Calculated properties

| formula | space group | theory | average volume per atom [Å³ per atom] |
|---|---|---|---|
| Ta<sub>2</sub>CO<sub>7</sub> | P-1, #2 | r2SCAN+rVV10 | 12.2 |